crystal; symmetry; case; functional; remark; result
strontium molybdenum oxide Sr3MoO6; P21/c, No. 14; (100)-plane biaxial strain: +2%, cell clamped out of plane; r2SCAN; doubtful; harmonic mean of the directional hole effective masses 4.385 m_0
Sr4MgCdP2As2; Pm; -; PBEsol; -; "harmonic mean of the directional hole effective masses 0.269 m_0; polycrystalline shear modulus in the Voigt-Reuss-Hill approximation 18.53 GPa; VRH-averaged elastic modulus E 48.73 GPa; VRH Poisson's ratio 0.315; aggregate compressional wave velocity VP 4.024 km/s"
ordered ZnSe0.25Te0.75; Cm, No. 8; -; PBEsol; -; "harmonic mean of the directional hole effective masses 0.231 m_0; polycrystalline shear modulus in the Voigt-Reuss-Hill approximation 24.29 GPa; VRH-averaged elastic modulus E 63.18 GPa; VRH Poisson's ratio 0.300; aggregate compressional wave velocity VP 3.879 km/s; shear sound speed (polycrystalline) 2.072 km/s"
Ga4TeS3; P3m1; -; r2SCAN+D3(BJ); -; harmonic mean of the directional hole effective masses 0.265 m_0
α-BaZrP2O8; C2/m; -; rSCAN; doubtful; harmonic mean of the directional hole effective masses 2.639 m_0
AgAlGeO4; I-4; +2.4% biaxial strain in the (001) plane; HLE17; doubtful; harmonic mean of the directional hole effective masses 4.563 m_0
Te5S; P1, No. 1; -; rVV10; doubtful: the gap is so narrow that the bands may be inverted; harmonic mean of the directional hole effective masses 0.193 m_0
Cd2Ge2PSbAs2; C2; -; HSE06; -; harmonic mean of the directional hole effective masses 0.088 m_0
Cd5S3Te2; Imm2; -; r2SCAN; -; harmonic mean of the directional hole effective masses 0.459 m_0
Sr3Ga3Ge2TaO14; P321; -; r2SCAN-L; doubtful; harmonic mean of the directional hole effective masses 3.442 m_0
TeSeO4; Pmc21, No. 26; -; PBEsol; -; harmonic mean of the directional hole effective masses 5.170 m_0
lead aluminum tantalum oxide Pb2AlTaO6; P4/mmm, No. 123; -; LDA (VWN); -; harmonic mean of the directional hole effective masses 0.461 m_0
InAsO4; I-4; -; MGGAC; doubtful; harmonic mean of the directional hole effective masses 4.849 m_0
Al3InP2AsSb; P1, No. 1; -; PBEsol+D3; -; harmonic mean of the directional hole effective masses 0.231 m_0
AlB2N3; Cm, No. 8; under an applied pressure of 3 GPa; LDA; doubtful; harmonic mean of the directional hole effective masses 1.064 m_0
strontium magnesium selenide SrMgSe4; I222, No. 23; -; WC; -; harmonic mean of the directional hole effective masses 0.605 m_0
magnesium zirconium oxide MgZr2O5; Cmcm, No. 63; -; r2SCAN+rVV10; doubtful; harmonic mean of the directional hole effective masses 1.191 m_0
magnesium aluminum oxide MgAl2O4; Cmce, No. 64; -; LAK; doubtful; harmonic mean of the directional hole effective masses 1.725 m_0
rubidium silver indium bromide Rb2AgInBr4; P2/m, No. 10; -; r2SCAN; -; harmonic mean of the directional hole effective masses 1.491 m_0
rubidium potassium zinc phosphide RbK3ZnP2; R3m, No. 160; -; PBEsol; -; "harmonic mean of the directional hole effective masses 2.031 m_0; polycrystalline shear modulus in the Voigt-Reuss-Hill approximation 8.10 GPa; VRH-averaged elastic modulus E 21.11 GPa; highest zone-center phonon frequency of the computed cell 412.0 1/cm; mixing energy relative to K4ZnP2 and Rb4ZnP2 in the R-3m structure 2.402 meV per atom; VRH Poisson's ratio 0.303"
C2H6Zn; P21/c; -; HSE06+D3(BJ); doubtful; harmonic mean of the directional hole effective masses 2.435 m_0
BaSrZr2O6; Imm2; +1% uniaxial strain along [100]; r2SCAN; doubtful; harmonic mean of the directional hole effective masses 2.390 m_0
InSbSe; Pm, No. 6; ultrathin sheet, thickness of 2 layers; r2SCAN+rVV10; -; harmonic mean of the directional hole effective masses 1.669 m_0
GeH3Cl; Cmc21, No. 36; biaxially strained by -2% in the (001) plane; rVV10; doubtful; harmonic mean of the directional hole effective masses 1.354 m_0